Calculated properties

crystal  symmetry  functional  result
BaLaGaS4  P2_1/m  r²SCAN+rVV10  cell volume (Z = 2) 358.4 Å³
Sc2MoRu5B2  P4/mbm  DFT (r2SCAN)  unit cell volume (Z = 2) 266.6 Å³; volume per atom 13.33 Å³
KCm2NbO6  C2/m  DFT (r2SCAN)  volume of the unit cell (40 atoms) 597.2 Å³
Ca3ScCrO6  R-3c  DFT (r2SCAN)  unit-cell volume (hexagonal axes) 788.0 Å³; number of atoms in the cell 66
Mg3Cd  Pm-3m  r²SCAN+rVV10+SOC  unit cell volume 85.48 Å³; number of formula units Z 1
PtAsS  P2_13  DFT-PBEsol  unit-cell volume (Z = 4) 209.3 Å³
ordered ZrTa1.5Nb1.5O6  P1  DFT-PBEsol  unit cell volume (20 atoms) 276.1 Å³
low-cristobalite AlPO4  -  DFT-PBE  volume of the unit cell 376.6 Å³; number of atoms in the cell 24
Dy10TiSi9O34  Cm  DFT (r2SCAN)  unit cell volume 1439 Å³; number of formula units Z 2
BaCr2Fe2O7  R32  PBE+U  volume of the conventional unit cell (hexagonal axes) 715.0 Å³; number of atoms in the cell 36
TaNbAsBi  Pmm2  DFT (r2SCAN)  unit cell volume (8 atoms) 161.8 Å³; volume per atom 20.22 Å³
Nb4BC4  P3m1  DFT (r2SCAN)  conventional cell volume 94.14 Å³; number of formula units Z 1; volume per atom 10.46 Å³
In32Sn2Bi30O  Pm  r²SCAN+rVV10  volume of the unit cell (65 atoms) 1955 Å³
(SF3)(BF4)  I23  r²SCAN+rVV10  volume of the conventional unit cell 1783 Å³; number of atoms in the cell 72
MoRu3Al2  Cmmm  BEEF-vdW  volume of the unit cell 169.6 Å³; number of atoms in the cell 12; volume per atom 14.13 Å³
Sr3CaS4  P4/mmm  DFT (r2SCAN)  unit cell volume 212.9 Å³; number of formula units Z 1
KAlAsH  P3m1  DFT (r2SCAN)  unit-cell volume (4 atoms) 85.80 Å³
B1 ZrC  -  PET-OMAD-S (machine-learned potential)  unit-cell volume 101.8 Å³; number of formula units Z 4; volume per atom 12.72 Å³
LaPdAl3  I4mm  DFT (r2SCAN)  conventional cell volume 204.5 Å³; number of atoms in the cell 10; volume per atom 20.45 Å³
rock-salt GeS  Fm-3m  rev-vdW-DF2  unit cell volume 158.4 Å³; number of atoms in the cell 8
Ag2MnTeO6  R3  r²SCAN+U+rVV10  unit cell volume (hexagonal axes, 30 atoms) 377.1 Å³; volume per atom 12.57 Å³
C11b WSi2  -  DFT (r2SCAN)  unit-cell volume (Z = 2) 80.40 Å³; volume per atom 13.40 Å³
CsKOsO4  I-4  MACE-MPA-0 (machine-learned potential)  volume of the conventional unit cell 374.8 Å³; number of formula units Z 2; volume per atom 26.77 Å³
AsGaO2S  P4mm  hybrid DFT (HSE06)  unit cell volume 70.58 Å³; number of formula units Z 1